Computed values

CuMn2InSe4 (I-42m) by HSE06 => theoretical E_gap 1.9 eV
La3Ru2Zn (P4/mmm) by r2SCAN => Vzz(Ru) 0.71 ×10²¹ V/m², EFG asymmetry (Ru) 0.00, magnitude of the Ru quadrupole coupling constant 7.86 MHz, highest-frequency Ru NQR line 2.36 MHz, Vzz(Zn) 2.38 ×10²¹ V/m², EFG asymmetry (Zn) 0.00
GaCaH₅ (P2₁), under biaxial strain of +3% in the (001) plane, other dimensions fixed by BLYP+D3(BJ) => theoretical E_gap 2.6 eV
MgEuH₄ (Cmc2₁) by HSE06 => high-frequency dielectric constant ε∞ 4.68, optical index n 2.16, birefringence Δn 0.055, reflectance in the transparent region below the gap 0.135, electronic polarizability αe 9.23 Å³ per formula unit